First-principles data

[r2SCAN+rVV10 with HSE06 band edges] W3Te2Se4 (#187), F replacing Se, 2g site at (0, 0, 0.41): unpaired-spin count for q = +1 = 0.00, unpaired-spin count for q = 0 = 1
[r2SCAN with HSE06 band edges] BaTa2O6 (#162), Fe replacing Ta: unpaired-spin count for q = +1 = 4, unpaired-spin count for q = 0 = 3, unpaired-spin count for q = -2 = 5, unpaired-spin count for q = -3 = 4